DFT results

DFT (r2SCAN) run on RbNaPdF6 (rubidium sodium palladium fluoride) (space group P312) finished: energy above the convex hull = 24 meV/atom, cohesive energy per atom = 3.52 eV atom⁻¹, ρ_calc = 3.35 g/cm^3
r²SCAN+rVV10 run on Sc2CF2 (space group P-3m1) finished: energy above the convex hull = 0.0 meV/atom, cohesive energy per atom = 6.31 eV atom⁻¹, ρ_calc = 3.82 g/cm^3
r²SCAN+rVV10 run on CsPd2S3 (space group R-3m) finished: energy above the convex hull = 6 meV/atom, cohesive energy per atom = 3.90 eV atom⁻¹, ρ_calc = 4.93 g/cm^3
r²SCAN+rVV10 run on CsAgCaCl4 (space group P21/m) finished: energy above the convex hull = 77 meV/atom, cohesive energy per atom = 3.67 eV atom⁻¹, ρ_calc = 3.44 g/cm^3
DFT (r2SCAN) run on Na3Sb3O6(AsO4)2 (space group P2_1/c) finished: energy above the convex hull = 0.0 meV/atom, cohesive energy per atom = 4.21 eV atom⁻¹, ρ_calc = 4.76 g/cm^3, spin-orbit-corrected formation energy per atom = -1.646 eV atom⁻¹
DFT (r2SCAN) run on CdVO3Cl (space group Pnma) finished: energy above the convex hull = 4 meV/atom, cohesive energy per atom = 4.66 eV atom⁻¹, ρ_calc = 4.14 g/cm^3
r²SCAN+rVV10 run on C2H4Cl2 (space group Pnma) finished: energy above the convex hull = 91 meV/atom, cohesive energy per atom = 3.73 eV atom⁻¹, ρ_calc = 1.66 g/cm^3
r²SCAN+rVV10 run on MgUI6 (magnesium uranium iodide) (space group P-31m) finished: energy above the convex hull = 18 meV/atom, cohesive energy per atom = 3.17 eV atom⁻¹, ρ_calc = 5.14 g/cm^3, spin-orbit-corrected formation energy per atom = -1.089 eV atom⁻¹
DFT (r2SCAN) run on SrEuH2Cl2 (space group P4mm) finished: energy above the convex hull = 2 meV/atom, cohesive energy per atom = 3.67 eV atom⁻¹, ρ_calc = 4.53 g/cm^3
DFT (r2SCAN) run on LiPa3U3S8 (lithium protactinium uranium sulfide) (space group R-3m) finished: energy above the convex hull = 37 meV/atom, cohesive energy per atom = 5.83 eV atom⁻¹, ρ_calc = 8.16 g/cm^3
r²SCAN+rVV10 run on Na3Tl3CaI8 (sodium thallium calcium iodide) (space group R-3m) finished: energy above the convex hull = 24 meV/atom, cohesive energy per atom = 2.85 eV atom⁻¹, ρ_calc = 4.91 g/cm^3, spin-orbit-corrected formation energy per atom = -1.186 eV atom⁻¹
DFT (r2SCAN) run on B4CO4 (space group I-4) finished: energy above the convex hull = 77 meV/atom, cohesive energy per atom = 6.70 eV atom⁻¹, ρ_calc = 3.30 g/cm^3